Mg2(acetylenedicarboxylate)(terephthalate)(dabco) | PBE-D3 | NF3 binding energy: 17.2 kJ mol⁻¹ | CHF3 binding energy: 37.2 kJ mol⁻¹ | density: 0.719 g cm⁻³ | maximum free sphere diameter Df: 5.8 Å
Mg2(fumarate)(terephthalate)(pyrazine) | r²SCAN-D4 | NF3 binding energy: 21.1 kJ mol⁻¹ | CHF3 binding energy: 34.3 kJ mol⁻¹ | density: 0.713 g cm⁻³ | maximum free sphere diameter Df: 4.7 Å